DFT results

orthorhombic La4310 (space group Cmce, orthorhombic) | r2SCAN | mean field temperature: 553 K | Curie Weiss temperature: 332 K
KMnAs (space group P4/nmm) | r2SCAN | mean field temperature: 1090 K | Curie Weiss temperature: -1900 K | magnon bandwidth: 122 meV | slowest magnon speed: 6.4 km/s
trigonal Co2ScYGe2 (space group P-3m1, trigonal) | r2SCAN | mean field temperature: 276 K | Curie Weiss temperature: 276 K | magnon bandwidth: 416 meV
tetragonal Ni6GeTe2 (space group I4mm, tetragonal) | r2SCAN | mean field temperature: 30 K | Curie Weiss temperature: 30 K